Calculated properties

- rhombohedral Bi2Te3 (R-3m): HSE06 + spin-orbit coupling Seebeck coefficient at zero doping and T = 300 K 30 μV K⁻¹
- Ca4BiNTe (Cmcm): HSE06 + spin-orbit coupling Seebeck coefficient along a at zero doping and T = 600 K -299 μV K⁻¹, Seebeck coefficient along a at zero doping and T = 900 K -190 μV K⁻¹, intrinsic Seebeck coefficient along the b axis at 600 K 531 μV K⁻¹, intrinsic Seebeck coefficient along the b axis at 900 K 355 μV K⁻¹, c-axis Seebeck coefficient α$_{c}$ (undoped, T = 600 K) -111 μV K⁻¹, c-axis Seebeck coefficient α$_{c}$ (undoped, T = 900 K) -86 μV K⁻¹
- Sn$_{2}$TeSe$_{6}$ (#12): HSE06 + spin-orbit coupling S (undoped, third-best conducting axis, 300 K) -177 μV K⁻¹, S (undoped, third-best conducting axis, 600 K) -108 μV K⁻¹, S (undoped, third-best conducting axis, 900 K) -84 μV K⁻¹
- ordered Mg$_{0.25}$Cd$_{0.75}$Te (#215): HSE06 + spin-orbit coupling Seebeck coefficient at zero doping and T = 900 K -609 μV K⁻¹
- BiInS$_{3}$ (#11): HSE06 + spin-orbit coupling Seebeck coefficient at zero doping and T = 900 K -214 μV K⁻¹
- K$_{2}$CuNbSe$_{4}$ (#70): r2SCAN + spin-orbit coupling Seebeck coefficient along a at zero doping and T = 900 K 251 μV K⁻¹, intrinsic Seebeck coefficient along the b axis at 900 K -394 μV K⁻¹, c-axis Seebeck coefficient α$_{c}$ (undoped, T = 900 K) -806 μV K⁻¹
- Ba$_{3}$AlSb$_{3}$ (#64): HSE06 + spin-orbit coupling Seebeck coefficient along a at zero doping and T = 600 K -188 μV K⁻¹, Seebeck coefficient along a at zero doping and T = 900 K -114 μV K⁻¹, c-axis Seebeck coefficient α$_{c}$ (undoped, T = 900 K) -80 μV K⁻¹
- Ag$_{5}$(PO$_{4}$)F$_{2}$ (#38): HSE06 + spin-orbit coupling Seebeck coefficient along a at zero doping and T = 900 K -243 μV K⁻¹, intrinsic Seebeck coefficient along the b axis at 900 K -780 μV K⁻¹, c-axis Seebeck coefficient α$_{c}$ (undoped, T = 900 K) -597 μV K⁻¹
- Sn$_{3}$As$_{2}$S$_{6}$ (#147): r2SCAN + spin-orbit coupling (remark: The undoped crystal's own electrons and holes change the coefficient by 10 μV/K or more up to 10¹⁸ per cm³ at 600 K and up to 10¹⁹ at 900 K, and the second set's often at heavier doping and lower temperature too. Those values hang on the gap, and on giving electrons and holes the same relaxation time. r2SCAN usually makes a gap too narrow. HSE06 gives these bands a gap of 0.76 eV) Seebeck coefficient along a at zero doping and T = 300 K 302 μV K⁻¹, Seebeck coefficient along a at zero doping and T = 600 K 144 μV K⁻¹, Seebeck coefficient along a at zero doping and T = 900 K 90 μV K⁻¹, c-axis Seebeck coefficient α$_{c}$ (undoped, T = 300 K) 146 μV K⁻¹, c-axis Seebeck coefficient α$_{c}$ (undoped, T = 600 K) 80 μV K⁻¹, c-axis Seebeck coefficient α$_{c}$ (undoped, T = 900 K) 52 μV K⁻¹
- SrAu$_{2}$SnS$_{4}$ (#23): r2SCAN + spin-orbit coupling (remark: The undoped crystal's own electrons and holes change the coefficient by 10 μV/K or more up to 10¹⁸ per cm³ at 900 K, and the second set's often at heavier doping and lower temperature too. Those values hang on the gap, and on giving electrons and holes the same relaxation time. r2SCAN usually makes a gap too narrow. HSE06 gives these bands a gap of 1.50 eV) Seebeck coefficient along a at zero doping and T = 600 K -644 μV K⁻¹, Seebeck coefficient along a at zero doping and T = 900 K -409 μV K⁻¹, intrinsic Seebeck coefficient along the b axis at 600 K -164 μV K⁻¹, intrinsic Seebeck coefficient along the b axis at 900 K -72 μV K⁻¹, c-axis Seebeck coefficient α$_{c}$ (undoped, T = 600 K) 289 μV K⁻¹, c-axis Seebeck coefficient α$_{c}$ (undoped, T = 900 K) 264 μV K⁻¹
- NbO2I (Pnma): HSE06 + spin-orbit coupling intrinsic Seebeck coefficient along the b axis at 900 K -465 μV K⁻¹
- NaPd$_{3}$Si$_{2}$ (#44): HSE06 + spin-orbit coupling Seebeck coefficient at zero doping and T = 300 K -8 μV K⁻¹, Seebeck coefficient at zero doping and T = 600 K -13 μV K⁻¹, Seebeck coefficient at zero doping and T = 900 K -16 μV K⁻¹
- Janus SnSeS (P3m1): r2SCAN + spin-orbit coupling (remark: The undoped crystal's own electrons and holes change the coefficient by 10 μV/K or more up to 10¹⁸ per cm³ at 900 K, and the second set's often at heavier doping and lower temperature too. Those values hang on the gap, and on giving electrons and holes the same relaxation time. r2SCAN usually makes a gap too narrow. HSE06 gives these bands a gap of 1.48 eV) Seebeck coefficient along a at zero doping and T = 600 K -552 μV K⁻¹, Seebeck coefficient along a at zero doping and T = 900 K -439 μV K⁻¹, c-axis Seebeck coefficient α$_{c}$ (undoped, T = 600 K) -672 μV K⁻¹, c-axis Seebeck coefficient α$_{c}$ (undoped, T = 900 K) -339 μV K⁻¹
- BaCdSb$_{2}$ (#139): r2SCAN + spin-orbit coupling (remark: The undoped crystal's own electrons and holes change the coefficient by 10 μV/K or more up to 10²⁰ per cm³ at 300 K, up to 10²¹ at 600 K and up to 10²¹ at 900 K, and the second set's often at heavier doping and lower temperature too. Those values, of which some even have their sign reversed, hang on the overlap, and on giving electrons and holes the same relaxation time. r2SCAN can close a real gap) Seebeck coefficient along a at zero doping and T = 300 K -1 μV K⁻¹
- monoclinic RhBi$_{2}$: HSE06 + spin-orbit coupling Seebeck coefficient along the maximum-conductivity direction at zero doping and T = 300 K 33 μV K⁻¹, Seebeck coefficient along the maximum-conductivity direction at zero doping and T = 600 K 28 μV K⁻¹, Seebeck coefficient along the maximum-conductivity direction at zero doping and T = 900 K -10 μV K⁻¹, intrinsic thermopower along the second most conductive direction at 300 K 23 μV K⁻¹, intrinsic thermopower along the second most conductive direction at 600 K 1 μV K⁻¹, intrinsic thermopower along the second most conductive direction at 900 K 19 μV K⁻¹
- CaCu$_{4}$As$_{2}$ (#166): HSE06 + spin-orbit coupling Seebeck coefficient at zero doping and T = 300 K -12 μV K⁻¹, Seebeck coefficient at zero doping and T = 600 K -21 μV K⁻¹, Seebeck coefficient at zero doping and T = 900 K -26 μV K⁻¹
- Sr3SiO (Pnma): HSE06 + spin-orbit coupling Seebeck coefficient at zero doping and T = 600 K -3 μV K⁻¹, Seebeck coefficient at zero doping and T = 900 K -4 μV K⁻¹
- CuCdAlTe$_{3}$ (#8): HSE06 + spin-orbit coupling Seebeck coefficient along the maximum-conductivity direction at zero doping and T = 900 K -254 μV K⁻¹, intrinsic thermopower along the second most conductive direction at 900 K -321 μV K⁻¹, S (undoped, third-best conducting axis, 900 K) -563 μV K⁻¹
- Y6NiBr10 (P-1): HSE06 + spin-orbit coupling Seebeck coefficient along the maximum-conductivity direction at zero doping and T = 600 K -237 μV K⁻¹, Seebeck coefficient along the maximum-conductivity direction at zero doping and T = 900 K -348 μV K⁻¹, intrinsic thermopower along the second most conductive direction at 600 K -442 μV K⁻¹, intrinsic thermopower along the second most conductive direction at 900 K -284 μV K⁻¹, S (undoped, third-best conducting axis, 600 K) -412 μV K⁻¹, S (undoped, third-best conducting axis, 900 K) -330 μV K⁻¹
- AgCuInGaTe4 (I-4): r2SCAN + spin-orbit coupling (remark: The undoped crystal's own electrons and holes change the coefficient by 10 μV/K or more up to 10¹⁸ per cm³ at 600 K and up to 10¹⁹ at 900 K, and the second set's often at heavier doping and lower temperature too. Those values, of which some even have their sign reversed, hang on the gap, and on giving electrons and holes the same relaxation time. r2SCAN usually makes a gap too narrow. HSE06 gives these bands a gap of 0.90 eV) Seebeck coefficient at zero doping and T = 300 K -531 μV K⁻¹, Seebeck coefficient at zero doping and T = 600 K -260 μV K⁻¹, Seebeck coefficient at zero doping and T = 900 K -170 μV K⁻¹
- β-TeI (C2/m): r2SCAN + spin-orbit coupling (remark: The undoped crystal's own electrons and holes change the coefficient by 10 μV/K or more up to 10¹⁸ per cm³ at 600 K and up to 10¹⁹ at 900 K, and the second set's often at heavier doping and lower temperature too. Those values, of which some even have their sign reversed, hang on the gap, and on giving electrons and holes the same relaxation time. r2SCAN usually makes a gap too narrow) Seebeck coefficient at zero doping and T = 600 K -401 μV K⁻¹, Seebeck coefficient at zero doping and T = 900 K -306 μV K⁻¹
- Ba$_{2}$ZnSb$_{2}$ (#72): r2SCAN + spin-orbit coupling (remark: The undoped crystal's own electrons and holes change the coefficient by 10 μV/K or more up to 10¹⁹ per cm³ at 600 K and up to 10¹⁹ at 900 K, and the second set's often at heavier doping and lower temperature too. Those values hang on the gap, and on giving electrons and holes the same relaxation time. r2SCAN usually makes a gap too narrow. HSE06 gives these bands a gap of 0.58 eV) Seebeck coefficient along a at zero doping and T = 300 K 425 μV K⁻¹, Seebeck coefficient along a at zero doping and T = 600 K 217 μV K⁻¹, Seebeck coefficient along a at zero doping and T = 900 K 130 μV K⁻¹, intrinsic Seebeck coefficient along the b axis at 300 K 54 μV K⁻¹, intrinsic Seebeck coefficient along the b axis at 600 K -62 μV K⁻¹, intrinsic Seebeck coefficient along the b axis at 900 K -102 μV K⁻¹
- Ba$_{2}$Cd$_{2}$As$_{3}$ (#12): HSE06 + spin-orbit coupling Seebeck coefficient along the maximum-conductivity direction at zero doping and T = 600 K 61 μV K⁻¹, Seebeck coefficient along the maximum-conductivity direction at zero doping and T = 900 K 47 μV K⁻¹, intrinsic thermopower along the second most conductive direction at 600 K -234 μV K⁻¹, intrinsic thermopower along the second most conductive direction at 900 K -148 μV K⁻¹, S (undoped, third-best conducting axis, 600 K) -274 μV K⁻¹, S (undoped, third-best conducting axis, 900 K) -201 μV K⁻¹
- ZnGeSe2 (P3m1): HSE06 + spin-orbit coupling Seebeck coefficient along a at zero doping and T = 900 K -458 μV K⁻¹, c-axis Seebeck coefficient α$_{c}$ (undoped, T = 900 K) 405 μV K⁻¹
- WO3 (Pbcm): r2SCAN + spin-orbit coupling Seebeck coefficient along a at zero doping and T = 900 K 1130 μV K⁻¹, intrinsic Seebeck coefficient along the b axis at 900 K -693 μV K⁻¹, c-axis Seebeck coefficient α$_{c}$ (undoped, T = 900 K) -730 μV K⁻¹
- Ba$_{5}$Sb$_{2}$OSe (#123): r2SCAN + spin-orbit coupling (remark: The undoped crystal's own electrons and holes change the coefficient by 10 μV/K or more up to 10¹⁸ per cm³ at 900 K, and the second set's often at heavier doping and lower temperature too. Those values hang on the gap, and on giving electrons and holes the same relaxation time. r2SCAN usually makes a gap too narrow) Seebeck coefficient along a at zero doping and T = 600 K 11 μV K⁻¹, Seebeck coefficient along a at zero doping and T = 900 K -14 μV K⁻¹, c-axis Seebeck coefficient α$_{c}$ (undoped, T = 600 K) -529 μV K⁻¹, c-axis Seebeck coefficient α$_{c}$ (undoped, T = 900 K) -300 μV K⁻¹
- Bi$_{3}$ScO$_{7}$ (#20): r2SCAN + spin-orbit coupling (remark: The undoped crystal's own electrons and holes change the coefficient by 10 μV/K or more up to 10²⁰ per cm³ at 300 K, up to 10²¹ at 600 K and up to 10²¹ at 900 K, and the second set's often at heavier doping and lower temperature too. Those values, of which some even have their sign reversed, hang on the overlap, and on giving electrons and holes the same relaxation time. r2SCAN can close a real gap. HSE06 gives these bands a gap of 0.12 eV) Seebeck coefficient along a at zero doping and T = 300 K -109 μV K⁻¹, Seebeck coefficient along a at zero doping and T = 600 K -86 μV K⁻¹, Seebeck coefficient along a at zero doping and T = 900 K -62 μV K⁻¹, intrinsic Seebeck coefficient along the b axis at 300 K 6 μV K⁻¹, intrinsic Seebeck coefficient along the b axis at 600 K 34 μV K⁻¹, intrinsic Seebeck coefficient along the b axis at 900 K 30 μV K⁻¹
- Ba$_{3}$Ta$_{2}$S$_{8}$ (#10): r2SCAN + spin-orbit coupling (remark: The undoped crystal's own electrons and holes change the coefficient by 10 μV/K or more up to 10¹⁸ per cm³ at 900 K, and the second set's often at heavier doping and lower temperature too. Those values hang on the gap, and on giving electrons and holes the same relaxation time. r2SCAN usually makes a gap too narrow. HSE06 gives these bands a gap of 1.36 eV) Seebeck coefficient along the maximum-conductivity direction at zero doping and T = 600 K -173 μV K⁻¹, Seebeck coefficient along the maximum-conductivity direction at zero doping and T = 900 K -161 μV K⁻¹, intrinsic thermopower along the second most conductive direction at 600 K -519 μV K⁻¹, intrinsic thermopower along the second most conductive direction at 900 K -446 μV K⁻¹, S (undoped, third-best conducting axis, 600 K) -328 μV K⁻¹, S (undoped, third-best conducting axis, 900 K) -228 μV K⁻¹
- ordered Hg$_{0.5}$Cd$_{0.5}$Te (#160): HSE06 + spin-orbit coupling Seebeck coefficient along a at zero doping and T = 300 K -436 μV K⁻¹, Seebeck coefficient along a at zero doping and T = 600 K -216 μV K⁻¹, Seebeck coefficient along a at zero doping and T = 900 K -149 μV K⁻¹, c-axis Seebeck coefficient α$_{c}$ (undoped, T = 300 K) -441 μV K⁻¹, c-axis Seebeck coefficient α$_{c}$ (undoped, T = 600 K) -210 μV K⁻¹, c-axis Seebeck coefficient α$_{c}$ (undoped, T = 900 K) -140 μV K⁻¹
- ordered BaTe$_{0.5}$Se$_{2.5}$ (#8): r2SCAN + spin-orbit coupling (remark: The undoped crystal's own electrons and holes change the coefficient by 10 μV/K or more up to 10¹⁸ per cm³ at 600 K and up to 10¹⁹ at 900 K, and the second set's often at heavier doping and lower temperature too. Those values, of which some even have their sign reversed, hang on the gap, and on giving electrons and holes the same relaxation time. r2SCAN usually makes a gap too narrow. HSE06 gives these bands a gap of 0.99 eV) S (undoped, third-best conducting axis, 600 K) -86 μV K⁻¹, S (undoped, third-best conducting axis, 900 K) -31 μV K⁻¹
- hexagonal Pd$_{2}$Ge (#189): r2SCAN + spin-orbit coupling (remark: The undoped crystal's own electrons and holes change the coefficient by 10 μV/K or more up to 10²¹ per cm³ at 300 K, up to 10²¹ at 600 K and up to 10²¹ at 900 K, and the second set's often at heavier doping and lower temperature too. Those values hang on the overlap, and on giving electrons and holes the same relaxation time. HSE06 gives these bands no gap) Seebeck coefficient at zero doping and T = 300 K 3 μV K⁻¹, Seebeck coefficient at zero doping and T = 600 K 6 μV K⁻¹, Seebeck coefficient at zero doping and T = 900 K 10 μV K⁻¹
- CaZnSn (#194): r2SCAN + spin-orbit coupling (remark: The undoped crystal's own electrons and holes change the coefficient by 10 μV/K or more up to 10²⁰ per cm³ at 300 K, up to 10²⁰ at 600 K and up to 10²⁰ at 900 K, and the second set's often at heavier doping and lower temperature too. Those values, of which some even have their sign reversed, hang on the overlap, and on giving electrons and holes the same relaxation time. r2SCAN can close a real gap. HSE06 gives these bands no gap) Seebeck coefficient along a at zero doping and T = 300 K -31 μV K⁻¹, Seebeck coefficient along a at zero doping and T = 600 K -45 μV K⁻¹, Seebeck coefficient along a at zero doping and T = 900 K -48 μV K⁻¹, c-axis Seebeck coefficient α$_{c}$ (undoped, T = 300 K) -46 μV K⁻¹, c-axis Seebeck coefficient α$_{c}$ (undoped, T = 600 K) -109 μV K⁻¹, c-axis Seebeck coefficient α$_{c}$ (undoped, T = 900 K) -113 μV K⁻¹